First-principles data

r2SCAN meta-GGA predicts that NaZr2F8 (space group C2/m, monoclinic) has an E_hull of 48 meV per atom, an atomisation energy per atom of 5.52 eV/atom, a DOS at the Fermi level of 0.29 per eV per atom, an unrenormalized Sommerfeld coefficient γ_0 of 7.6 mJ/(mol K²) and a theoretical density of 4.55 g/cm³.
PBEsol+DMFT gives In2CuGa3O6 (space group C2/m, monoclinic) (+1.5% biaxial strain in the (001) plane) an electronic specific heat coefficient C_el/T of 9.18 mJ/(mol K²).
r2SCAN meta-GGA gives MnAuSn2 (space group P-3m1) an E_hull of 84 meV per atom, an atomisation energy per atom of 3.40 eV/atom, a DOS at the Fermi level of 0.36 per eV per atom, an unrenormalized Sommerfeld coefficient γ_0 of 3.36 mJ/(mol K²), a theoretical density of 9.26 g/cm³ and a heat of formation with spin-orbit effects included of -0.121 eV/atom.
PBEsol+DMFT gives a (100)-oriented film of Rh6CoPt2 (about 11 Å thick (on the ordered crystal's own axes), with Ir for the outermost Rh) an electronic specific heat coefficient C_el/T of 55.692 mJ/(mol K²).